First-principles data

With r2SCAN, intrinsic part, bands filled at 300 K, we obtain for Pd4La3 [R-3, No. 148] a spin Hall conductivity in r2SCAN with the spin along its own flow of 75 ħ/e S/cm and a spin Hall conductivity in r2SCAN of 305 ħ/e S/cm.